Cr₃Si (No. 223)
functional: PBEsol+DMFT
Sommerfeld coefficient: 7.700 mJ/(mol K²)